Computed values

Q: What does MACE-MPA-0 (machine-learned potential) give for chromium nitride (CrN) in I4/mmm?
A: The unit cell volume (Z = 2) is 34.61 Å³.

Q: What does PET-MAD-S 1.6 (machine-learned potential) give for InB2Al4N7 in R3m?
A: The cell volume V (hexagonal axes) is 411.9 Å³, the number of atoms in the cell is 42 and the volume per atom is 9.807 Å³.

Task: estimate the r²SCAN result for O₁₂Te₃TiTl₂ in C2.
Answer: conventional cell volume 518.8 Å³ and number of atoms in the cell 36

Q: What does optB86b-vdW give for B20 NiSi?
A: The unit cell volume is 91.34 Å³, the number of formula units Z is 4 and the volume per atom is 11.42 Å³.

Task: estimate the r²SCAN result for yttrium aluminum boride (YAlB) in Cmcm.
Answer: unit cell volume 212.3 Å³ and number of formula units Z 4

Task: estimate the r²SCAN result for Bi₂GePd₈ in C2/m.
Answer: conventional cell volume (22 atoms) 374.7 Å³

Task: estimate the GGA-PBEsol result for CrVO4 in C2/m.
Answer: cell volume 264.2 Å³ and number of formula units Z 4

Task: estimate the r²SCAN result for CaHf2Ir3 in P4/mmm.
Answer: cell volume 110.5 Å³, number of formula units Z 1 and volume per atom 18.41 Å³